Within PET-OMAD-S (machine-learned potential), Na4H3I [Pm-3m] is found to have an atomic volume of 22.4 Å^3/atom. Sr5Ga5Si3H2 [R3m, no. 160] was studied in r²SCAN, where its atomic volume equals 22.9 Å^3/atom.